## rock-salt ZrN
r2SCAN+rVV10, for the best-conducting or the mean polarisation results
lowest plasmon energy ħω_p (highest-conductivity or averaged polarization): 3.26 eV

## Li3MgGe5 in Amm2
r2SCAN, for the best-conducting or the mean polarisation results
remark: above a zero of ε1 at 4.49 eV that is too damped to count
lowest plasmon energy ħω_p (highest-conductivity or averaged polarization): 15.78 eV

## LaCu3O4 in Pm-3n
r2SCAN, for the best-conducting or the mean polarisation results
remark: above a zero of ε1 at 0.64 eV that is too damped to count
lowest plasmon energy ħω_p (highest-conductivity or averaged polarization): 23.58 eV

## Mg4NbRh5 in P4/m
r2SCAN, for the best-conducting or the mean polarisation results
remark: above a zero of ε1 at 1.65 eV that is too damped to count
lowest plasmon energy ħω_p (highest-conductivity or averaged polarization): 15.34 eV